CsRb4F5 in C2/m was studied in r2SCAN meta-GGA, where its average Bader charge of Cs equals 0.89 e, its average Bader charge of Rb equals 0.88 e and its average Bader charge of F equals -0.88 e.
triclinic AuSnPSe3 in P-1 was studied in r2SCAN+rVV10, where its average Bader charge of Au equals -0.05 e, its average Bader charge of Sn equals 0.95 e, its average Bader charge of P equals 0.35 e and its average Bader charge of Se equals -0.42 e.
Within r2SCAN meta-GGA, orthorhombic Ta3GaN (tantalum gallium nitride) in Cmcm is found to have an average Bader charge of Ta of 1.00 e, an average Bader charge of Ga of -1.14 e and an average Bader charge of N of -1.86 e.
Within r2SCAN meta-GGA, Sr2Rh3As4 in P4mm is found to have an average Bader charge of Sr of 1.41 e, an average Bader charge of Rh of -0.39 e and an average Bader charge of As of -0.41 e.
Within r2SCAN meta-GGA, tetragonal La3Ti2O4N3 in I-4m2 is found to have an average Bader charge of La of 2.04 e, an average Bader charge of Ti of 2.15 e, an average Bader charge of O of -1.38 e and an average Bader charge of N of -1.64 e.
orthorhombic TlSrBr2Cl in Cmcm was studied in r2SCAN+rVV10, where its average Bader charge of Tl equals 0.73 e, its average Bader charge of Sr equals 1.60 e, its average Bader charge of Br equals -0.76 e and its average Bader charge of Cl equals -0.79 e.
orthorhombic PdSe2 (palladium selenide) in Cmce was studied in r2SCAN+rVV10, where its average Bader charge of Pd equals 0.30 e and its average Bader charge of Se equals -0.15 e.
Within r2SCAN+rVV10, orthorhombic SbClF10 in Pbcm is found to have an average Bader charge of Sb of 3.40 e, an average Bader charge of Cl of 2.28 e and an average Bader charge of F of -0.57 e.
Within r2SCAN meta-GGA, melilite-type Y2Be2SiO7 is found to have an average Bader charge of Y of 2.28 e, an average Bader charge of Be of 1.75 e, an average Bader charge of Si of 3.32 e and an average Bader charge of O of -1.63 e.
tetragonal Sc5Ge2As in I4/mcm was studied in r2SCAN meta-GGA, where its average Bader charge of Sc equals 1.31 e, its average Bader charge of Ge equals -2.04 e and its average Bader charge of As equals -2.13 e.
Within r2SCAN meta-GGA, monoclinic Ta-Nb-In compound Ta2Nb2In in C2/m is found to have an average Bader charge of Ta of 0.06 e, an average Bader charge of Nb of 0.20 e and an average Bader charge of In of -0.53 e.
monoclinic RbCeO(AsO4) in C2/c was studied in r2SCAN meta-GGA, where its average Bader charge of Rb equals 0.87 e, its average Bader charge of Ce equals 2.45 e, its average Bader charge of As equals 2.83 e and its average Bader charge of O equals -1.23 e.